With r2SCAN, we obtain for CsInSiO4 (space group Imm2, no. 44) an effective mass of electrons of 0.50 m0.
Calculations on KRbMg3GeP4 (space group P2, no. 3) (under uniaxial strain of +2.4% in the [001] direction) with HSE06 (remark: without LO-TO splitting) yield a highest Γ-point phonon frequency of 380 cm-1.
With vdW-DF-C09, we obtain for MgLaNi2Ga2 (space group P-3m1) (+2.4% biaxial strain in the (0001) plane) (remark: doubtful) a strain energy Es of 12.92 meV atom⁻¹.
Calculations on Li2SrPbAs2 (space group P-3m1) with HSE06 yield a calculated direct gap Eg,dir of 1.030 eV and a 50th-percentile optical transition energy of 2.883 eV.